DFT results

Rb2KHoF6 (Fm-3m, cubic) by DFT (r2SCAN) → Rb 4p electron count per atom (filled states) 6.0, DOS-weighted average of E − E_VBM over occupied Rb 4p states -7.37 eV, K 3p electron count per atom (filled states) 6.0, DOS-weighted average of E − E_VBM over occupied K 3p states -8.45 eV, Ho 5d electron count per atom (filled states) 1.1, DOS-weighted average of E − E_VBM over occupied Ho 5d states -1.23 eV
La2MgIn9 (P4/mmm, tetragonal) by DFT (r2SCAN) → In 5p electron count per atom (filled states) 1.9, DOS-weighted average of E − EF over occupied In 5p states -2.92 eV
CaIr3Sn2 (P6/mmm, hexagonal) by DFT (r2SCAN) → Ir 5d electron count per atom (filled states) 8.3, DOS-weighted average of E − EF over occupied Ir 5d states -2.44 eV, Sn 5s electron count per atom (filled states) 1.4, DOS-weighted average of E − EF over occupied Sn 5s states -8.52 eV, Sn 5p electron count per atom (filled states) 2.8, DOS-weighted average of E − EF over occupied Sn 5p states -4.09 eV
Ac2Au3Al4Ge (P-4m2, tetragonal) by DFT (r2SCAN) → Al 3p electron count per atom (filled states) 2.2, DOS-weighted average of E − EF over occupied Al 3p states -3.32 eV, Ge 4s electron count per atom (filled states) 1.3, DOS-weighted average of E − EF over occupied Ge 4s states -8.62 eV, Ge 4p electron count per atom (filled states) 2.8, DOS-weighted average of E − EF over occupied Ge 4p states -3.51 eV
B33 ZrNi (Cmcm) by DFT (r2SCAN) → Zr 4d electron count per atom (filled states) 3.1, DOS-weighted average of E − EF over occupied Zr 4d states -2.26 eV, Ni 3d electron count per atom (filled states) 8.8, DOS-weighted average of E − EF over occupied Ni 3d states -2.42 eV
ScAuGe (P-62m, hexagonal) by DFT (r2SCAN) → Ge 4p electron count per atom (filled states) 3.4, DOS-weighted average of E − EF over occupied Ge 4p states -3.48 eV
Ba3(AsO4)2 (R-3m, rhombohedral) by DFT (r2SCAN) → O 2p electron count per atom (filled states) 5.1, DOS-weighted average of E − E_VBM over occupied O 2p states -1.63 eV
BaAgMnCl6 (P-31c, trigonal) by r2SCAN+U+rVV10 → Ag 4d electron count per atom (filled states) 9.7, DOS-weighted average of E − EF over occupied Ag 4d states -2.59 eV, Ba 5p electron count per atom (filled states) 6.0, DOS-weighted average of E − EF over occupied Ba 5p states -11.61 eV, Mn 3d electron count per atom (filled states) 5.1, DOS-weighted average of E − EF over occupied Mn 3d states -3.67 eV
Pt2Cu3Zn3 (Pmmm) by DFT (r2SCAN) → Pt 5d electron count per atom (filled states) 9.3, DOS-weighted average of E − EF over occupied Pt 5d states -3.71 eV, Cu 3d electron count per atom (filled states) 9.8, DOS-weighted average of E − EF over occupied Cu 3d states -3.15 eV, Zn 3d electron count per atom (filled states) 10, DOS-weighted average of E − EF over occupied Zn 3d states -7.77 eV
La5Sc4Sn4 (I4/m, tetragonal) by DFT (r2SCAN) → Sn 5s electron count per atom (filled states) 1.4, DOS-weighted average of E − EF over occupied Sn 5s states -7.22 eV, Sn 5p electron count per atom (filled states) 3.2, DOS-weighted average of E − EF over occupied Sn 5p states -1.84 eV
Li4CaIn8 (I4/mmm, tetragonal) by DFT (r2SCAN) → In 5s electron count per atom (filled states) 1.2, DOS-weighted average of E − EF over occupied In 5s states -5.36 eV, In 5p electron count per atom (filled states) 2.2, DOS-weighted average of E − EF over occupied In 5p states -2.86 eV
ZrFe4Pt (F-43m, cubic) by DFT (r2SCAN) → Zr 4d electron count per atom (filled states) 3.2, DOS-weighted average of E − EF over occupied Zr 4d states -2.66 eV, Fe 3d electron count per atom (filled states) 6.7, DOS-weighted average of E − EF over occupied Fe 3d states -2.60 eV, Pt 5d electron count per atom (filled states) 9.0, DOS-weighted average of E − EF over occupied Pt 5d states -3.69 eV